Calculated properties

| Formula | Symmetry | Functional | Remark | Result |
|---|---|---|---|---|
| C6H12CuN2O4 | P21/c | r²SCAN+rVV10 | - | valence-band separation Ev1 − Ev2 within the VBM spin channel 0.22 eV |
| CuAl5Se8 | P-42m | DFT (r2SCAN) | - | lattice vibrational free energy at 50 K 37 meV atom⁻¹; lattice vibrational free energy at 100 K 33 meV atom⁻¹; lattice vibrational free energy at 200 K 15 meV atom⁻¹; lattice vibrational free energy at 298 K -13 meV atom⁻¹; lattice vibrational free energy at 600 K -140 meV atom⁻¹; lattice vibrational free energy at 1000 K -368 meV atom⁻¹ |
| Al-Si-Y-O glass (cation ratio Al:Si:Y = 75:18:7) | - | DFT (r2SCAN) | a learned potential made the glass | DC dielectric constant 8.388 |
| Fe5Co | P-1 | DFT (r2SCAN) | - | partial DOS of Fe 3d states at EF per eV and Fe atom 0.50; partial DOS of Co 3d states at EF per eV and Co atom 0.26 |